Computed values

Formula & Symmetry & Method & Remark & Result \\
\hline
CdZnTe2 & I-42d & PET-MAD-S 1.6+D3(BJ) (machine-learned potential) & - & volume of the unit cell 497.0 Å³; number of formula units Z 4 \\
PtAg$_{3}$ & #221 & SG4 & - & unit-cell volume (Z = 1) 64.34 Å³ \\
LaRuGeSi & #11 & DFT-PBEsol & - & unit-cell volume (8 atoms) 154.0 Å³ \\
SrPtAl & #187 & PET-OMat-S (machine-learned potential) & - & volume of the conventional unit cell (3 atoms) 75.18 Å³ \\
Pb$_{2}$ZnReO$_{6}$ & #225 & DFT-PBEsol & doubtful & volume of the unit cell 501.9 Å³; number of formula units Z 4 \\
W$_{2}$SiC & #44 & DFT-r2SCAN & - & unit cell volume (8 atoms) 102.2 Å³ \\
aluminum diboride & #191 & DFT-r2SCAN & - & unit cell volume (Z = 1) 25.26 Å³ \\
Ti$_{2}$VAlC$_{2}$ & #186 & r2SCAN+SOC & - & cell volume (12 atoms) 144.0 Å³ \\
Co$_{4}$Pd & #63 & MEAM (force field) & - & cell volume (Z = 4) 238.1 Å³ \\
Ti$_{6}$MoCo$_{5}$ & #71 & DFT-r2SCAN & - & unit cell volume (Z = 2) 328.3 Å³ \\
SrIrBe & P4/nmm & r2SCAN+rVV10 & - & cell volume 147.8 Å³; number of atoms in the cell 6; volume per atom 24.64 Å³ \\
Sc2AlN3 & Cmcm & DFT-PBEsol & - & unit cell volume 247.8 Å³; number of formula units Z 4; volume per atom 10.32 Å³ \\
Sn$_{2}$PtS$_{3}$Se$_{3}$ & #8 & r2SCAN+rVV10 & - & volume of the conventional unit cell 417.8 Å³; number of atoms in the cell 18 \\
CuSnBi & F-43m & DFT-PBEsol & - & cell volume 284.4 Å³; number of formula units Z 4 \\
RhIr$_{3}$B & #156 & DFT-r2SCAN & - & volume of the conventional unit cell 63.30 Å³; number of formula units Z 1 \\
HfW & P4/nmm & PET-OMat-S (machine-learned potential) & - & conventional cell volume (4 atoms) 75.57 Å³; volume per atom 18.89 Å³ \\
Ba2SbSnAs & P21/m & SevenNet-0 (machine-learned potential) & - & conventional cell volume 402.4 Å³; number of atoms in the cell 10; volume per atom 40.24 Å³ \\
La$_{2}$Hf$_{2}$Ta$_{2}$N$_{5}$ & #160 & DFT-r2SCAN & - & unit-cell volume (hexagonal axes) 460.0 Å³; number of formula units Z 3; volume per atom 13.94 Å³ \\
La$_{3}$Sb$_{5}$O$_{12}$ & #217 & DFT-r2SCAN & - & unit-cell volume (80 atoms) 1402 Å³ \\
CsLiAu$_{2}$S$_{2}$ & #67 & r2SCAN+rVV10 & - & unit cell volume 582.7 Å³; number of formula units Z 4 \\
alpha-ZrNCl & Pmmn & r2SCAN+D3(BJ) & - & unit cell volume (6 atoms) 117.5 Å³; volume per atom 19.58 Å³ \\
Ca$_{2}$TeSe$_{2}$ & #139 & MACE-MPA-0 (machine-learned potential) & - & unit cell volume (10 atoms) 279.1 Å³; volume per atom 27.91 Å³ \\
Ca$_{2}$CuNiSi$_{4}$ & #44 & DFT-PBEsol & - & unit-cell volume (32 atoms) 554.6 Å³ \\
V$_{4}$GaSn & #123 & SevenNet-l3i5 (machine-learned potential) & - & unit cell volume 90.51 Å³; number of atoms in the cell 6 \\
Hf$_{2}$Mo$_{3}$Cr & #166 & r2SCAN-L & - & conventional cell volume (hexagonal axes, 18 atoms) 309.3 Å³ \\
RbMg4As3 & P4/mmm & PET-OMat-S (machine-learned potential) & - & volume of the unit cell (8 atoms) 212.9 Å³ \\
CdMnIn$_2$F$_6$ & Fm$\bar{3}$m & MACE-MPA-0 (machine-learned potential) & not the ground state & conventional cell volume 690.8 Å³; number of atoms in the cell 40 \\
BeCu2GeSe4 & I-42m & PET-OMat-S (machine-learned potential) & - & unit cell volume (Z = 2) 334.0 Å³ \\
molybdenum & #70 & SevenNet-0 (machine-learned potential) & doubtful: it relaxed to a cell whose proportions differ from the given one's by over 8% & volume of the conventional unit cell 129.1 Å³; number of atoms in the cell 8; volume per atom 16.13 Å³ \\
RbNiAlF$_{7}$ & #99 & DFT-r2SCAN & - & unit cell volume 133.8 Å³; number of atoms in the cell 10 \\
VMo$_{2}$CrO$_{6}$ & #146 & DFT-r2SCAN & doubtful: the cells may be in different spin or electronic states, so their differences needn't come from the stated change & volume of the conventional unit cell (hexagonal axes, 30 atoms) 293.3 Å³ \\
U$_{4}$Ru$_{7}$Ge$_{6}$ & #229 & DFT-PBE & - & unit cell volume 575.6 Å³; number of atoms in the cell 34 \\